crystal & space group & case & method & result \\
\hline
TiAuAl & I4mm, #107 & Si substituting for Al, 1 in every 9 substituted & DFT (PBEsol) & density of states N(E) averaged over approximately E$_{F}$ ± 0.4 eV 0.559 states/eV per atom \\
HfTiGe & Ima2, #46 & - & optB88-vdW & density of states N(E) averaged over approximately E$_{F}$ ± 0.4 eV 0.589 states/eV per atom; highest Γ-point phonon frequency of the simulation cell 280.2 cm^-1 \\
YSc$_{3}$Ag$_{6}$ & Amm2, #38 & - & r2SCAN meta-GGA & density of states N(E) averaged over approximately E$_{F}$ ± 0.4 eV 0.637 states/eV per atom; highest Γ-point phonon frequency of the simulation cell 210.5 cm^-1; formation energy referenced to the I4/mmm phases of Sc$_{2}$Ag$_{3}$ and Y$_{2}$Ag$_{3}$ 11.05 meV atom⁻¹ \\
C49 hafnium digermanide & - & - & BLYP & density of states N(E) averaged over approximately E$_{F}$ ± 0.4 eV 0.298 states/eV per atom \\
Cu10Sn3 & P63/m & Ag substituting for Cu (site 2 of 4), 1 in 20 & HSE06 hybrid DFT & density of states N(E) averaged over approximately E$_{F}$ ± 0.4 eV 0.178 states/eV per atom \\
CoNiMn$_{2}$ & P4/mmm, #123 & - & DFT-LDA & density of states N(E) averaged over approximately E$_{F}$ ± 0.4 eV 1.008 states/eV per atom; spin polarisation in the vicinity of the Fermi level 21.65 %; maximum spin magnetic moment on a single atom 3.101 μ_B \\
CrWO4 & P-1 & - & optPBE-vdW & density of states N(E) averaged over approximately E$_{F}$ ± 0.4 eV 0.161 states/eV per atom; spin polarisation in the vicinity of the Fermi level 46.52 %; maximum spin magnetic moment on a single atom 2.711 μ_B \\
Ta$_{3}$B$_{4}$ & Immm, #71 & Sc substituting for Ta (7-fold site), 1 in every 15 substituted & MGGAC & density of states N(E) averaged over approximately E$_{F}$ ± 0.4 eV 0.233 states/eV per atom \\
TaMo$_{2}$C$_{2}$ & C2/m, #12 & - & r²SCAN+rVV10 & density of states N(E) averaged over approximately E$_{F}$ ± 0.4 eV 0.469 states/eV per atom \\
MAX-phase niobium gallium carbide & - & Pt substituting for Ga, 1 in every 8 substituted & N12 & density of states N(E) averaged over approximately E$_{F}$ ± 0.4 eV 0.415 states/eV per atom \\
SnSi$_{3}$ & P3m1, #156 & - & HSE06 hybrid DFT & density of states N(E) averaged over approximately E$_{F}$ ± 0.4 eV 0.056 states/eV per atom \\
cobalt digermanide & Cmce, #64 & +5.4% [001]/[100] shear strain & DFT-LDA & density of states N(E) averaged over approximately E$_{F}$ ± 0.4 eV 0.482 states/eV per atom \\